Simulation summary

Calculations on blue gold (In2Au) (+1% biaxial strain parallel to (110), zero out-of-plane strain) with PBEsol yield a lowest zone-center optical phonon frequency (negative if imaginary) of 110.4 cm^-1. With PBEsol, we obtain for rhombohedral ordered MgSe0.5Te0.5 (space group R-3m) a lowest zone-center optical phonon frequency (negative if imaginary) of 78.71 cm^-1, an average high-frequency dielectric constant of 7.940, a mean phonon thermal conductivity κph at a temperature of 300 K of 2.843 W/m·K, an in-plane (⊥ c) lattice thermal conductivity at 300 K of 2.757 W/m·K, a lattice thermal conductivity in the c direction at 300 K of 3.016 W/m·K and an orientation-averaged phonon thermal conductivity at 300 K for isotopically pure material of 2.880 W/m·K. With r2SCAN, we obtain for hexagonal NaBrF2 (space group P6_3/mmc) (constrained to the NaClF2 lattice) a lowest zone-center optical phonon frequency (negative if imaginary) of -60.44 cm^-1, an average high-frequency dielectric constant of 2.453 and a static refractive index n(0) averaged over directions of 1.566. Calculations on WPt2 (space group Immm) with rev-vdW-DF2 yield a lowest zone-center optical phonon frequency (negative if imaginary) of 109.1 cm^-1. With HSE06, we obtain for ZnGaAsO (space group Pca21) a lowest zone-center optical phonon frequency (negative if imaginary) of 72.06 cm^-1. With r2SCAN, we obtain for cubic CoRhReSi (space group F-43m) (constrained to the MnRhCoSi lattice) a lowest zone-center optical phonon frequency (negative if imaginary) of 189.8 cm^-1. Calculations on Mg3Au2In (space group P4/mmm) with LDA yield a lowest zone-center optical phonon frequency (negative if imaginary) of 53.88 cm^-1. Calculations on trigonal Mg2SrH6 (space group P-31m) with PET-MAD-S 1.6 (machine-learned potential) yield a lowest zone-center optical phonon frequency (negative if imaginary) of 94.34 cm^-1. With PET-OMAD-S (machine-learned potential), we obtain for tetragonal Al3AsSb2 (space group P-4m2) a lowest zone-center optical phonon frequency (negative if imaginary) of 48.28 cm^-1, a mean phonon thermal conductivity κph at a temperature of 300 K of 25.72 W/m·K, an in-plane (⊥ c) lattice thermal conductivity at 300 K of 28.38 W/m·K, a lattice thermal conductivity in the c direction at 300 K of 20.42 W/m·K and an orientation-averaged phonon thermal conductivity at 300 K for isotopically pure material of 26.11 W/m·K. Calculations on cubic IrCdNaH6 (space group F-43m) (under an applied pressure of 5 GPa) with r2SCAN yield a lowest zone-center optical phonon frequency (negative if imaginary) of 91.19 cm^-1. With LDA, we obtain for pyrite-type SiO2 (space group Pa-3) a lowest zone-center optical phonon frequency (negative if imaginary) of 330.9 cm^-1. With optPBE-vdW, we obtain for rhombohedral Bi2Au3Na2Cs (space group R-3m) (remark: doubtful: it relaxed to a cell whose proportions differ from the given one's by over 8%) a lowest zone-center optical phonon frequency (negative if imaginary) of 16.83 cm^-1. Calculations on rhombohedral W2Ta3 (space group R-3m) with PBEsol yield a lowest zone-center optical phonon frequency (negative if imaginary) of 145.7 cm^-1. With PET-OMAD-S (machine-learned potential), we obtain for tetragonal ordered Mg0.5Zn0.5Se (space group I-42d) a lowest zone-center optical phonon frequency (negative if imaginary) of 67.33 cm^-1. Calculations on akimotoite (magnesium metasilicate) (uniaxial strain ∥ [0001]: +4.5%) with PBEsol yield a lowest zone-center optical phonon frequency (negative if imaginary) of 246.2 cm^-1, a mean phonon thermal conductivity κph at a temperature of 300 K of 17.02 W/m·K, an in-plane (⊥ c) lattice thermal conductivity at 300 K of 19.98 W/m·K, a lattice thermal conductivity in the c direction at 300 K of 11.12 W/m·K and an orientation-averaged phonon thermal conductivity at 300 K for isotopically pure material of 17.27 W/m·K. Measurements on unstrained MgSiO3 (enstatite, Pbca) find a thermal conductivity of 4.47 W/(m K) (293 K), a thermal conductivity of 4.5 W/(m K) (298 K, average of literature measurements, mostly 20-35 C) and a thermal conductivity of 4.34 W/(m K) (293 K). With PBEsol, we obtain for rock-salt CaO (space group Fm-3m) (+0.8% biaxial strain in the (111) plane) a lowest zone-center optical phonon frequency (negative if imaginary) of 264.0 cm^-1, an average high-frequency dielectric constant of 3.850, a static refractive index n(0) averaged over directions of 1.962 and a refractive index difference ne − no of -0.006. Experiment gives unstrained CaO (lime, Fm-3m) a refractive index of 1.838 (at 589 nm). Experiment gives unstrained CaO (rock salt, Fm-3m) an electronic permittivity of 3.4.